We ran hybrid DFT (HSE06) on Al on Y's site next to Si on Y's site in cubic Y2O3 [Ia-3] (remark: the host may rearrange around Al_Y–Si_Y(+3); shallow levels aren't counted) and found that its highest stable q is 3 e.

We ran hybrid DFT (HSE06) on a complex of Ca on the Ga site and Zn on the Ga site in hexagonal GaN (remark: the host may rearrange around Ca_Ga–Zn_Ga(+1); shallow levels aren't counted) and found that its highest stable q is 1 e.

When interstitial H next to interstitial O in α-Al2O3 [R-3c] is calculated with hybrid DFT (HSE06) (remark: the host may rearrange around H_i–O_i(+3); shallow levels aren't counted), the highest stable q is 3 e.

We ran hybrid DFT (HSE06) on a complex of Ga on the Si site and Mg on the Si site in α-quartz SiO$_2$ [P3$_2$21, #154] (remark: shallow levels aren't counted) and found that its highest stable q is 0 e.

When a complex of a C interstitial and the H interstitial in cubic diamond (C) is calculated with hybrid DFT (HSE06) (remark: shallow levels aren't counted), the highest stable q is 1 e and the most negative stable charge state is -1 e.

When B on C's site next to a vacancy of Si in 4H-SiC [P63mc] is calculated with hybrid DFT (HSE06) (remark: B_C–v_Si can rearrange into a lower defect; shallow levels aren't counted), the highest stable q is 3 e and the most negative stable charge state is -3 e.

When a complex of Cl on the Te site and the H interstitial in sphalerite ZnTe is calculated with hybrid DFT (HSE06) (remark: shallow levels aren't counted), the highest stable q is 2 e and the most negative stable charge state is 0 e.

We ran hybrid DFT (HSE06) on an O vacancy in InGaZnO$_4$ [P2/m, #10] (ordered alloy phase) (remark: shallow levels aren't counted) and found that its highest stable q is 2 e and its most negative stable charge state is 0 e.

When a complex of Mg on the Hf site and Nb on the Hf site in monoclinic HfO$_2$ is calculated with hybrid DFT (HSE06) (remark: the host may rearrange around Mg_Hf–Nb_Hf(+1); shallow levels aren't counted), the highest stable q is 1 e.

We ran hybrid DFT (HSE06) on Na on Ca's site next to interstitial F in CaF2 [Fm-3m] (remark: shallow levels aren't counted) and found that its highest stable q is 1 e and its most negative stable charge state is -2 e.

When a complex of Ga on the Al site and Ti on the Al site in 2H-AlN is calculated with hybrid DFT (HSE06) (remark: shallow levels aren't counted), the highest stable q is 1 e and the most negative stable charge state is -1 e.

We ran hybrid DFT (HSE06) on Y on Zr's site next to a vacancy of O in monoclinic ZrO2 [P21/c] (remark: shallow levels aren't counted) and found that its highest stable q is 1 e and its most negative stable charge state is -1 e.

We ran hybrid DFT (HSE06) on a complex of Cd on the In site and Cd on the In site in zinc blende InP (remark: the host may rearrange around Cd_In–Cd_In(+1); shallow levels aren't counted) and found that its highest stable q is 1 e.